MnFeCo₄Ge₂ in Amm2 by r²SCAN => unit cell volume 185.9 Å³, number of atoms in the cell 16
Sc₂InGaAl₂N₆ in C2 by MACE-MPA-0 (machine-learned potential) => cell volume V (Z = 2) 252.2 Å³